Ge on Al's site next to La on Al's site in α-Al2O3 (R-3c) was studied in r²SCAN (remark: some electrons of Ge_Al–La_Al(-3) may be the host's own), where its metastable (2-/3-) thermodynamic transition level above the valence band edge equals 6.64 eV. Ba3CaPt8 (R3m, no. 160) was studied in r²SCAN, where its L* value equals 82, its CIELAB a* equals -7, its CIELAB yellow-blue coordinate b* equals 14 and its chroma (C*ab) equals 16. AlPO4 (P21) (+2.4% biaxial strain in the (001) plane) was studied in PET-OMat-S (machine-learned potential), where its frequency of the lowest Γ-point optical mode (negative values denote imaginary frequencies) equals 17.53 cm^-1. Within Boltzmann equation in PET-OMat, on a structure that the potential relaxed and DFT didn't, K3Ni2O4 (Cmcm, no. 63) (temperature: 300) (remark: without scattering by spins) is found to have a mean lattice thermal conductivity κL at 300 K (BTE, machine learning potential) of 2.72 W/(m·K), a lattice thermal conductivity along the most conductive direction at 300 K from the Boltzmann transport equation with a machine-learned potential of 4.30 W/(m·K), a min. principal κL (300 K, BTE, MLIP) of 1.63 W/(m·K), a max-to-min anisotropy ratio of the phonon thermal conductivity at 300 K from BTE calculations with a machine-learned force field of 2.63, a mean phonon thermal conductivity κph at 300 K for isotopically pure material (Boltzmann transport, machine-learned force field) of 2.76 W/(m·K) and a κ_lat (a axis, 300 K, MLIP-BTE) of 2.24 W/(m·K).